- Rb2NaMoF6 (space group Fm-3m): r2SCAN+U energy above hull 0.0 meV/atom, density 4.19 g/cm³; vs measured: density 4.13 g/cm³ (elpasolite, powder)
- CuSe2O5 (space group P21/c, #14): r2SCAN+U energy above hull 0.0 meV/atom, density 4.48 g/cm³
- Rb2GdP2S7 (space group C2, #5): r2SCAN+rVV10 energy above hull 5 meV/atom, cohesive energy 4.09 eV/atom, density 3.13 g/cm³
- cadmium zinc palladium fluoride CdZnPdF6 (space group P-31c, #163): r2SCAN energy above hull 36 meV/atom, cohesive energy 3.45 eV/atom, density 5.48 g/cm³
- lanthanum copper indium selenide La2CuInSe4 (space group Cmcm, #63): r2SCAN+rVV10 energy above hull 115 meV/atom, cohesive energy 4.78 eV/atom, density 5.70 g/cm³
- lithium strontium tantalum oxide Li2SrTa2O7 (space group Cmcm, #63): r2SCAN energy above hull 0.0 meV/atom, cohesive energy 6.45 eV/atom, density 6.78 g/cm³, formation energy with spin-orbit coupling -3.048 eV/atom
- cesium lithium tin oxide CsLiSnO3 (space group P21/m, #11): r2SCAN energy above hull 48 meV/atom, cohesive energy 4.20 eV/atom, density 5.38 g/cm³, formation energy with spin-orbit coupling -1.855 eV/atom
- SnPO4 (space group C2/m, #12): r2SCAN energy above hull 47 meV/atom, cohesive energy 5.09 eV/atom, density 4.42 g/cm³, formation energy with spin-orbit coupling -2.082 eV/atom
- CuAsO4 (space group I41md, #109): r2SCAN energy above hull 72 meV/atom, cohesive energy 3.97 eV/atom, density 5.96 g/cm³
- strontium zinc palladium oxide Sr2ZnPdO5 (space group Cmc21, #36): r2SCAN energy above hull 63 meV/atom, cohesive energy 4.51 eV/atom, density 5.92 g/cm³
- sodium copper chloride Na6CuCl8 (space group I4/mmm, #139): r2SCAN energy above hull 21 meV/atom, cohesive energy 3.19 eV/atom, density 2.35 g/cm³
- radium copper plutonium sulfide Ra2Cu2PuS5 (space group C2/m, #12): r2SCAN+rVV10 energy above hull 0.0 meV/atom, cohesive energy 4.73 eV/atom, density 6.84 g/cm³, formation energy with spin-orbit coupling -1.665 eV/atom
- gallium aluminum nitride GaAl2N3 (space group Cc, #9): r2SCAN energy above hull 18 meV/atom, cohesive energy 5.35 eV/atom, density 4.27 g/cm³
- Cd3TeO6 (space group P21/c): r2SCAN energy above hull 10 meV/atom, cohesive energy 3.56 eV/atom, density 7.42 g/cm³, formation energy with spin-orbit coupling -1.296 eV/atom
- mercury niobium sulfide HgNbS4 (space group P-1, #2): r2SCAN+rVV10 energy above hull 145 meV/atom, cohesive energy 3.89 eV/atom, density 4.99 g/cm³, formation energy with spin-orbit coupling -0.572 eV/atom
- barium yttrium zinc oxide BaY2ZnO5 (space group Pnma, #62): r2SCAN energy above hull 1 meV/atom, cohesive energy 6.05 eV/atom, density 6.14 g/cm³
- Sn2Sb2Se5 (space group P-3m1, #164): r2SCAN+rVV10 energy above hull 30 meV/atom, cohesive energy 3.24 eV/atom, density 5.98 g/cm³, formation energy with spin-orbit coupling -0.333 eV/atom; vs measured: Sn2Sb2Se5 (phase not stated): formation enthalpy -0.3899 eV/atom (298 K, EMF)
- PTeSe3 (space group P21/c, #14): r2SCAN+rVV10 energy above hull 65 meV/atom, cohesive energy 2.83 eV/atom, density 4.48 g/cm³, formation energy with spin-orbit coupling -0.002 eV/atom
- Na3LiHf2O6 (space group C2/m): r2SCAN energy above hull 4 meV/atom, cohesive energy 5.77 eV/atom, density 6.24 g/cm³, formation energy with spin-orbit coupling -2.882 eV/atom
- bismuth nickel iron oxide BiNi2FeO6 (space group R3, #146): r2SCAN+U energy above hull 26 meV/atom, density 7.23 g/cm³, formation energy with spin-orbit coupling -1.221 eV/atom
- copper chromium oxide CuCr2O5 (space group C2/c, #15): r2SCAN+U energy above hull 124 meV/atom, density 5.19 g/cm³
- lanthanum tantalum nitride LaTaN3 (space group P1, #1): r2SCAN energy above hull 71 meV/atom, cohesive energy 6.61 eV/atom, density 8.83 g/cm³, formation energy with spin-orbit coupling -1.359 eV/atom
- CsMgUBr6 (space group P-31c): r2SCAN+U energy above hull 40 meV/atom, density 3.89 g/cm³
- rubidium cerium bismuth telluride Rb3CeBi2Te6 (space group C2/m, #12): r2SCAN+rVV10 energy above hull 6 meV/atom, cohesive energy 3.28 eV/atom, density 5.63 g/cm³, formation energy with spin-orbit coupling -0.987 eV/atom